We ran HSE06 on PdLiGeO4 (space group Imma) and found that its largest absolute integrated magnetization in any Pd atomic sphere is 0.54 Bohr magnetons and its largest absolute integrated magnetization in any O atomic sphere is 0.14 Bohr magnetons.